DFT results

* Ni₄Co₂Zr (I4/mmm): r2SCAN number of 4d electrons per zirconium atom in filled states 3.2, centre of gravity of the occupied Zr 4d states with respect to the Fermi energy -2.89 eV, number of 3d electrons per cobalt atom in filled states 7.7, centre of gravity of the occupied Co 3d states with respect to the Fermi energy -3.01 eV, number of 3d electrons per nickel atom in filled states 8.8, centre of gravity of the occupied Ni 3d states with respect to the Fermi energy -2.13 eV
* Gd3BiMo6O24 (P1): r2SCAN mass density 5.76 g/cm3, decomposition energy (negative if stable) 0 meV/atom, cohesive energy (E_coh) 5.92 eV/atom